Computed values

r2SCAN meta-GGA gives YScPt2Ga4 (Amm2) a B0 of 123 GPa. r2SCAN meta-GGA predicts that Ti2CuTe4 (Fd-3m) has a B0 of 62 GPa.